DFT results

| Crystal | Space group | Case | Functional | Remark | Result |
|---|---|---|---|---|---|
| fluorite-type iron disilicide | - | biaxially strained by +1.5% in the (111) plane | PBEsol | - | density of states within about 0.2 eV of the Fermi energy 0.862 states/eV per atom; average band velocity magnitude at E_F 4.032 10⁵ m/s; elastic strain energy 3.488 meV atom⁻¹; mean biaxial stress (tension positive) 3.056 GPa |
| Al2B6Mg | P6/mmm | - | r2SCAN | - | density of states within about 0.2 eV of the Fermi energy 0.084 states/eV per atom |
| TiS | P63/mmc | - | r2SCAN | - | density of states within about 0.2 eV of the Fermi energy 0.618 states/eV per atom; average band velocity magnitude at E_F 2.746 10⁵ m/s |
| BaScSe2 | R-3m | - | PBEsol | - | density of states within about 0.2 eV of the Fermi energy 0.477 states/eV per atom; average band velocity magnitude at E_F 4.985 10⁵ m/s; G_VRH 35.38 GPa; aggregate Young's modulus Y (VRH) 89.06 GPa; elastic stiffness coefficient c11 98.33 GPa; elastic stiffness coefficient c12 28.71 GPa |
| Mo2NbSi2 | P4/mbm | - | LDA | - | density of states within about 0.2 eV of the Fermi energy 0.700 states/eV per atom |
| Zr4Li | C2/m | - | LDA | - | density of states within about 0.2 eV of the Fermi energy 1.090 states/eV per atom |
| Mg2Sr3 | P4/mmm | (110)-oriented surface, thickness t = 11.8 Å | PBEsol | - | density of states within about 0.2 eV of the Fermi energy 1.099 states/eV per atom |
| F6HgNa3 | R3 | at a pressure of 16 GPa | HSE12s | doubtful: the average over energy may be far from the value at the Fermi level itself, and can even change the other way | density of states within about 0.2 eV of the Fermi energy 0.856 states/eV per atom |
| Cd2Hg2S3Te | Pmmm | - | LDA | - | density of states within about 0.2 eV of the Fermi energy 0.259 states/eV per atom |
| Pd6Cu2B | Fm-3m | - | WC | - | density of states within about 0.2 eV of the Fermi energy 0.627 states/eV per atom |
| CHfNTa | R3m | - | LDA (VWN) | - | density of states within about 0.2 eV of the Fermi energy 0.299 states/eV per atom; average band velocity magnitude at E_F 7.568 10⁵ m/s |
| NbW2S4Te2 | Cm | sheet, 2 layers | r2SCAN | - | density of states within about 0.2 eV of the Fermi energy 0.355 states/eV per atom |
| delta′-NbN | P63/mmc | -1.5% uniaxial strain along [11-20] | optB88-vdW | - | density of states within about 0.2 eV of the Fermi energy 0.205 states/eV per atom; average band velocity magnitude at E_F 4.293 10⁵ m/s; elastic strain energy 3.793 meV atom⁻¹; stress along the uniaxial loading direction (positive for tension) -7.646 GPa |
| CuScY | - | (110)-cut slab, approximately 12 Å thick, indexed in the unit cell of the ordered structure | HSE06 | - | density of states within about 0.2 eV of the Fermi energy 0.980 states/eV per atom |
| AuBaMg | P4/nmm | (101)-oriented surface, thickness t = 11.9 Å | HSEsol | - | density of states within about 0.2 eV of the Fermi energy 0.684 states/eV per atom |
| RhVZn | P4/nmm | biaxially strained by -1% in the (001) plane | r2SCAN+D3(BJ)-ATM | doubtful: the average over energy may be far from the value at the Fermi level itself, and can even change the other way | density of states within about 0.2 eV of the Fermi energy 0.608 states/eV per atom |